Calculated properties

Within r²SCAN, Y4InN5 in I4/mmm is found to have a unit cell volume (20 atoms) of 286.2 Å³ and a volume per atom of 14.31 Å³.
Within r²SCAN, La$_{2}$ZnPtO$_{6}$ in R$\bar{3}$, rhombohedral is found to have a unit cell volume (hexagonal axes, Z = 3) of 375.5 Å³ and a volume per atom of 12.52 Å³.
Within r²SCAN, La$_{6}$GaGe$_{2}$ in Immm, orthorhombic is found to have a unit cell volume (Z = 4) of 1110 Å³.
Within HSEsol, MnNbAl in P6$_{3}$/mmc, hexagonal is found to have a unit cell volume (Z = 2) of 94.77 Å³.
Within PET-MAD-S 1.6 (machine-learned potential), rock-salt cesium bromide is found to have a unit cell volume of 391.2 Å³ and a number of atoms in the cell of 8.
Within HISS, FePSe in Pmn2$_{1}$, orthorhombic (remark: doubtful: it relaxed to a cell whose proportions differ from the given one's by over 8%) is found to have a unit cell volume of 92.14 Å³ and a number of formula units Z of 2.
ScHF in F-43m was studied in SevenNet-0 (machine-learned potential), where its unit cell volume (Z = 4) equals 137.5 Å³.
Within r2SCAN+U+rVV10, Cs$_{2}$NaMnI$_{6}$ in P$\bar{3}$m1, trigonal is found to have a unit cell volume (Z = 1) of 404.2 Å³.
Co6Pd2SiGe3 in P3m1 was studied in GGA-PBEsol, where its unit cell volume equals 143.6 Å³ and its number of formula units Z equals 1.
Ti$_{2}$SiGe$_{3}$ in P2/c, monoclinic was studied in BLYP, where its unit cell volume equals 203.3 Å³ and its number of formula units Z equals 2.
Within r²SCAN, hexagonal lanthanum oxysulfide is found to have a unit cell volume (Z = 1) of 99.95 Å³.
rutile titanium dioxide was studied in MACE-MPA-0 (machine-learned potential), where its unit cell volume (Z = 2) equals 64.08 Å³.
Rb2HfF6 in Fm-3m was studied in r²SCAN, where its unit cell volume equals 680.8 Å³ and its number of formula units Z equals 4.
lutetium niobate in Cmcm, orthorhombic was studied in GGA-PBEsol, where its unit cell volume equals 370.5 Å³ and its number of formula units Z equals 4.
TaNbWSi$_{6}$ in P2, monoclinic was studied in r²SCAN, where its unit cell volume equals 126.8 Å³ and its number of formula units Z equals 1.
LuTlSe2 in R-3m was studied in SevenNet-0 (machine-learned potential), where its unit cell volume (hexagonal axes) equals 341.5 Å³ and its number of formula units Z equals 3.